With r²SCAN+rVV10, we obtain for K3Cu2SiAs3 (space group P-62m, hexagonal) a density of 3.77 g/cm³, a cohesive energy of 3.21 eV/atom and a states at Fermi level of 0.105 per eV per atom.
Calculations on amorphous SnO2-SiO2 (molar ratio 76:24) with r²SCAN+rVV10 (remark: a learned potential made the glass) yield a density of 5.43 g/cm³.
With r²SCAN+U, we obtain for CaYNiF7 (space group P21, monoclinic) a density of 4.26 g/cm³ and an energy above competing phases of 32 meV/atom.
Calculations on Li4PbMnO6 (space group C2, monoclinic) with r²SCAN+U yield a density of 5.51 g/cm³ and an energy above competing phases of 31 meV/atom.
With r²SCAN+rVV10, we obtain for In2BiTe (space group R-3m, rhombohedral) a density of 7.90 g/cm³, an energy above competing phases of 48 meV/atom, a cohesive energy of 2.78 eV/atom and a states at Fermi level of 0.35 per eV per atom.
With r2SCAN, we obtain for Y8O10(O2)F2 (space group P-1, triclinic) a density of 5.07 g/cm³, an energy above competing phases of 64 meV/atom and a cohesive energy of 6.85 eV/atom.
Calculations on BaSrCo4P8 (space group P4/mmm, tetragonal) with r2SCAN yield a density of 5.014 g/cm³, a mean distance to the nearest neighbour of 2.303 Å, a lattice constant a of 6.577 Å, a lattice constant c of 5.424 Å, a mean distance from Ba to its 24 nearest neighbours of 3.469 Å and a mean distance from Sr to its 24 nearest neighbours of 3.466 Å.
With r2SCAN, we obtain for beryllium telluride (BeTe) (space group F-43m, cubic) a density of 5.01 g/cm³, an energy above competing phases of -465 meV/atom and a cohesive energy of 3.50 eV/atom. When it is measured, the density is 5.09 g/cm³ (zincblende, calculated density) and the cohesive energy is 661 kJ/mol (heats of formation).
With r2SCAN, we obtain for Zn3In2O4 (space group R-3m, rhombohedral) a density of 6.81 g/cm³, an energy above competing phases of 232 meV/atom, a cohesive energy of 3.49 eV/atom and a states at Fermi level of 0.36 per eV per atom.
With r²SCAN+rVV10, we obtain for MnBe2Sb (space group P3m1, trigonal) a density of 5.06 g/cm³, an energy above competing phases of 196 meV/atom, a cohesive energy of 3.49 eV/atom and a states at Fermi level of 0.26 per eV per atom.
Calculations on Mn3FeGe2 (space group Ibam, orthorhombic) (without spin polarization) with r²SCAN+rVV10 yield a density of 8.47 g/cm³, a cohesive energy of 3.53 eV/atom and a states at Fermi level of 1.097 per eV per atom.
With r²SCAN+rVV10, we obtain for AgZn2InS4 (space group P3m1, trigonal) a density of 5.09 g/cm³ and a cohesive energy of 3.42 eV/atom.
Calculations on PdPt3Sn4 (space group P-3m1, trigonal) with r2SCAN yield a density of 11.95 g/cm³, an energy above competing phases of 0 meV/atom, a cohesive energy of 4.85 eV/atom and a states at Fermi level of 0.37 per eV per atom.
Calculations on NiAgRh5 (space group R3m) with r2SCAN yield a density of 11.69 g/cm³, a mean distance to the nearest neighbour of 2.637 Å, a lattice constant a of 2.694 Å, a lattice constant c of 46.15 Å and a mean distance from the Rh site to its 12 nearest neighbours of 2.691 Å.
With r2SCAN, we obtain for Co7Ga3 (space group C2/m, monoclinic) a density of 8.93 g/cm³, an energy above competing phases of 4 meV/atom, a cohesive energy of 4.27 eV/atom and a states at Fermi level of 0.48 per eV per atom.
With r²SCAN+rVV10, we obtain for amorphous Ga28Ge8Si20Se44 (at.%) (remark: a learned potential made the glass) a density of 4.38 g/cm³.